DFT results

| crystal | symmetry | system | theory | remark | result |
|---|---|---|---|---|---|
| Ba3PbFe2O9 | P-3m1 | - | HSE06 | - | computed bandgap E_g for a single spin orientation 2.20 eV |
| Au3Ru on amorphous SiO2 | - | - | r2SCAN | a learned potential made the glass | effective gate work function φ_m,eff 4.81 eV; vacuum WF of the gate electrode with the dielectric removed 5.08 eV; unrelaxed W_sep 0.128 J/m² |
| praseodymium plutonium nitride (Pr2PuN4) | #55 | - | r2SCAN | - | effective mass of holes in the c direction 3.6 m0 |
| Y4CuAl3 intermetallic | #123 | - | r2SCAN | - | Y 4d PDOS per atom integrated over occupied states 2.2; centroid of the occupied Y 4d PDOS (E_F = 0) -1.95 eV; Cu 3d PDOS per atom integrated over occupied states 9.7; centroid of the occupied Cu 3d PDOS (E_F = 0) -3.10 eV; Al 3p PDOS per atom integrated over occupied states 2.2; centroid of the occupied Al 3p PDOS (E_F = 0) -2.03 eV |
| HfTiSbAs | #164 | - | r2SCAN | - | bulk modulus B_0 115 GPa |
| M-europium tantalate | - | - | r2SCAN | - | N_v at 300 K 7.6e+19 cm^-3; energy separation to the next valence band of the same spin 0.03 eV; depth of the opposite-spin valence-band top below the VBM 0.40 eV |
| Sr7Ag3 intermetallic | #186 | - | r2SCAN | - | ΔH_f -0.17 eV atom⁻¹ |
| hafnium copper silicide (HfCuSi) | #139 | - | r2SCAN | - | computed bandgap energy 0.00 eV |
| boron phosphide (111)B on gallium selenide (0001) [P63/mmc] | - | - | r2SCAN+rVV10 | - | work of separation 0.39 J/m²; minimum interfacial distance 3.47 Å; interface dipole Δ 0.71 eV |
| CsLi2TlTiO4 | P1 | - | r2SCAN+rVV10 | - | ρ_calc 5.25 g/cm³; signed distance to the hull of all other phases (positive above) 50 meV/atom; cohesion energy 4.79 eV atom⁻¹ |
| chromium nickel antimonide (CrNi5Sb) | #123 | - | r2SCAN | - | bulk modulus B_0 168 GPa |
| C16H20N2O2 | #4 | - | r2SCAN+rVV10 | - | mean Bader basin volume V_Bader of C 8.9 Å3; mean Bader basin volume V_Bader of H 6.4 Å3; mean Bader basin volume V_Bader of O 18.7 Å3; mean Bader basin volume V_Bader of N 9.9 Å3 |
| (001) GeSi2O6 surface | #19 | - | r2SCAN | may be polar | E_surf 2.21 J/m² |
| magnesium titanium oxide (Mg3TiO4) | #221 | - | r2SCAN | - | ΔH_f -2.77 eV atom⁻¹ |
| La3PTe2 | C2/c | - | r2SCAN+rVV10 | - | reflectivity at 450 nm 25 %; reflectivity at 550 nm 22 %; reflectivity at 633 nm 15 %; reflectivity at 650 nm 13 % |
| Ni3Sn-type lanthanum trialuminide | #194 | - | optB88-vdW | - | computed bandgap energy 0.00 eV |
| aluminum vanadium oxide (AlV3O9) | #15 | - | r2SCAN | - | electron polaron coupling constant α 4.50; average LO phonon energy 90 meV |
| Mg3Ir | Pnma | - | r2SCAN | - | N(E_F) including spin-orbit coupling 0.33 per eV per atom; cohesive energy with SOC 3.19 eV atom⁻¹ |
| magnesium hexafluoroarsenate (Mg(AsF6)2) | #2 | - | r2SCAN+rVV10 | - | bulk-to-shear modulus ratio 1.31; longitudinal acoustic velocity 3.77 km/s; v_t 2.32 km/s; v_m 2.56 km/s; Debye temp. 335 K; theoretical minimum κ_L 0.91 W/mK |
| rubidium thallium cerium sulfide (RbTl3Ce2S6) | #12 | - | r2SCAN+rVV10 | - | energy above the ground-state hull 65 meV/atom; cohesion energy 4.28 eV atom⁻¹; ρ_calc 5.70 g/cm³; ΔE_f with SOC -1.323 eV atom⁻¹ |
| Hf3NbFe4 intermetallic | #123 | - | r2SCAN | - | average partial charge on hafnium by Bader partitioning 1.25 e; average partial charge on niobium by Bader partitioning 0.78 e; average partial charge on iron by Bader partitioning -1.14 e |
| lead carbodiimide (PbCN2) | #62 | - | r2SCAN+rVV10 | - | effective mass of holes in the a direction 0.43 m0; b-axis hole effective mass 1.6 m0; effective mass of holes in the c direction 2.4 m0 |
| calcium titanium oxide (CaTi4O9) | #85 | conduction electrons | r2SCAN + SOC | - | thermopower at 600 K for a doping level of 1e+18 cm⁻³ -686 μV/K; thermopower at 600 K for a doping level of 1e+19 cm⁻³ -488 μV/K; thermopower at 600 K for a doping level of 1e+20 cm⁻³ -290 μV/K; thermopower at 600 K for a doping level of 1e+21 cm⁻³ -101 μV/K |
| V3PdAu intermetallic | #107 | - | r2SCAN | - | DOS at E_F 0.77 per eV per atom |